crystal, symmetry, case, functional, result
cubic perovskite RbPaO3, -, -, "r²SCAN, harmonic, at constant volume", harmonic phonon specific heat Cph at 298 K using the r2SCAN functional 109.5 J/(mol K)
Th6Mg23, #225, -, r2SCAN meta-GGA, Cv(50 K) 212 J/(mol K); Cv(100 K) 452 J/(mol K); Cv(200 K) 629 J/(mol K); Cv(298 K) 679 J/(mol K); Cv(600 K) 710 J/(mol K); Cv(1000 K) 719 J/(mol K)
Sr3BiO6, #148, -, r2SCAN meta-GGA, convex hull distance ΔE_hull 91 meV atom⁻¹; cohesive energy per atom 4.65 eV/atom; DOS(EF) 0.70 per eV per atom; band value of the electronic specific heat coefficient 16.5 mJ/(mol K²); ρ 5.40 g cm⁻³; formation energy with SOC -2.132 eV/atom
BaNiO2, #63, -, r²SCAN+U, S_vib at 50 K 12.0 J/(mol K); S_vib at 100 K 32.4 J/(mol K); S_vib at 200 K 69.2 J/(mol K); S_vib at 298 K 98.8 J/(mol K); S_vib at 600 K 161.2 J/(mol K); S_vib at 1000 K 210.0 J/(mol K)
PdPt9Ga2, #123, -, r2SCAN meta-GGA, convex hull distance ΔE_hull 26 meV atom⁻¹; cohesive energy per atom 5.38 eV/atom; DOS(EF) 0.90 per eV per atom; band value of the electronic specific heat coefficient 25.6 mJ/(mol K²); ρ 18.45 g cm⁻³; formation energy with SOC -0.282 eV/atom
Sc3CoAl3Si2, #189, -, r2SCAN meta-GGA, convex hull distance ΔE_hull 0.0 meV atom⁻¹; cohesive energy per atom 4.84 eV/atom; DOS(EF) 0.30 per eV per atom; band value of the electronic specific heat coefficient 6.30 mJ/(mol K²); ρ 3.72 g cm⁻³
AcAl2, #191, -, r2SCAN meta-GGA, convex hull distance ΔE_hull 0.0 meV atom⁻¹; cohesive energy per atom 4.04 eV/atom; DOS(EF) 0.53 per eV per atom; band value of the electronic specific heat coefficient 3.75 mJ/(mol K²); ρ 5.54 g cm⁻³; formation energy with SOC -0.470 eV/atom
LaZrBi3, #57, -, r²SCAN+rVV10, convex hull distance ΔE_hull 49 meV atom⁻¹; cohesive energy per atom 4.30 eV/atom; DOS(EF) 0.41 per eV per atom; band value of the electronic specific heat coefficient 4.80 mJ/(mol K²); ρ 9.39 g cm⁻³; formation energy with SOC -0.716 eV/atom
NbW3, #71, -, r2SCAN meta-GGA, wavenumber of the lowest-lying optical phonon at the Brillouin zone centre (negative if imaginary) 152.8 cm-1; isotropically averaged linear thermal expansion coefficient (TEC) at room temperature 4.511 ppm/K; heat-capacity-weighted average of the mode Grüneisen parameters at room temperature 1.583; Cp(300 K) 95.44 J/(mol K); S(298.15 K) 125.56 J/(mol K)
Ta3VMn8, #156, "double counting: fixed, bands: pbesol, kelvin: 600", PBEsol+DMFT at 600 K with a fixed double counting, "percentage of magnetic-ion-derived states at the poorer edge of the DMFT gap Eg, reported as 0 if Eg is zero or set by a wide band 0.00 %; electronic heat capacity coefficient by DMFT 106 mJ/(mol K²)"
ScAl4Bi4, #11, -, "a learned potential, harmonic, at constant volume, without any electrons' part, on a structure that the potential relaxed and DFT didn't", harmonic heat capacity at 298 K by a learned potential 210.6 J/(mol K)
NiCu2Au, I-4m2, -, r2SCAN meta-GGA, convex hull distance ΔE_hull 67 meV atom⁻¹; cohesive energy per atom 3.93 eV/atom; DOS(EF) 0.47 per eV per atom; band value of the electronic specific heat coefficient 4.40 mJ/(mol K²); ρ 12.49 g cm⁻³; formation energy with SOC 0.017 eV/atom
Ag2AuSb, #139, -, r2SCAN meta-GGA, convex hull distance ΔE_hull 102 meV atom⁻¹; cohesive energy per atom 2.88 eV/atom; DOS(EF) 0.33 per eV per atom; band value of the electronic specific heat coefficient 3.12 mJ/(mol K²); ρ 11.43 g cm⁻³; formation energy with SOC 0.055 eV/atom
Cs3Sr2CeO6, #12, -, r2SCAN meta-GGA, convex hull distance ΔE_hull 65 meV atom⁻¹; cohesive energy per atom 4.60 eV/atom; DOS(EF) 0.76 per eV per atom; band value of the electronic specific heat coefficient 21.5 mJ/(mol K²); ρ 5.47 g cm⁻³
MoAlO2, #166, at 16 GPa, PBEsol+DMFT, coefficient of the T-linear term in the electronic heat capacity 2.852 mJ/(mol K²)
Ba2CuNi3P8, #115, "ε_[110] = -3.6%, uniaxial", PBEsol+DMFT, coefficient of the T-linear term in the electronic heat capacity 14.80 mJ/(mol K²)